First-principles data

We ran r2SCAN on the Zn 2p core level of BaZnO2 [P3121] (reference: zinc, in space group 194) and found that its binding energy from the valence band top is 1019.80 eV, its binding energy shift is -2.00 eV, its initial state part of the shift is -3.81 eV and its screening part of the shift is 1.81 eV.
We ran HSE06 on the inner-shell 1s electrons of O atoms in NbCrCa2O6 [P21/c, no. 14] and found that its binding energy from the valence band top is 527.13 eV.